Task: estimate the r2SCAN+rVV10 with HSE06 band edges result for TaN (100)/ML ZrSe$_{3}$ (remark: the sheet didn't stay whole; this method failed a lab check: a barrier's change between two contacts, against spectra).
Answer: electron barrier 0.261 eV and hole barrier 0.963 eV

Q: What does r2SCAN give for the (10-11) surface of CaGe2 (space group P63mc) (ending in Ca over Ge)?
A: The work function is 3.40 eV.

Task: estimate the r2SCAN result for ordered Ba$_{0.5}$Sr$_{0.5}$MgF$_{4}$ (space group I$\bar{4}$, no. 82).
Answer: largest Pockels coefficient 0.39 pm/V, largest n3r 1.16 pm/V and largest n3r over the permittivity along the field 0.11 pm/V

Task: estimate the r2SCAN result for La8CoRuPt2 (space group P2/m).
Answer: states at Fermi level with spin-orbit coupling 0.78 per eV per atom and cohesive energy with spin-orbit coupling 4.79 eV/atom

Task: estimate the PBEsol result for Ag1 Pd4 Sn1 Zn2 (space group P4/mmm, no. 123) (remark: without LO-TO splitting).
Answer: top optical phonon 207 cm-1

Task: estimate the Boltzmann equation in r2SCAN result for TiFeCoAl (space group F-43m).
Answer: share of the lattice thermal conductivity that is tunnelling between modes at 300 K by the Boltzmann equation in r2SCAN 0.18 %, ratio of the best direction's lattice thermal conductivity to the worst's at 300 K by the Boltzmann equation in r2SCAN 1.00, lattice thermal conductivity in its worst direction at 300 K by the Boltzmann equation in r2SCAN 71.99 W/(m K), mean width of the phonons, as a share of their frequency, in r2SCAN at 300 K 0.2 % and mean lattice thermal conductivity in r2SCAN at 300 K 71.99 W/(m K)

Q: What does r2SCAN give for Ba2 F6 O1 Sn1 (space group Cc, no. 9)?
A: The electrons per atom (filled shells, O 2p) is 5.1, the band centre from the valence band top (filled shells, O 2p) is -1.08 eV, the electrons per atom (filled shells, F 2p) is 5.7 and the band centre from the valence band top (filled shells, F 2p) is -2.14 eV.

Task: estimate the HSE06 result for the (100) surface of Hg2P3Cl (space group C2/c) (ending in Hg over P, from the bulk band edges).
Answer: surface electron affinity 4.04 eV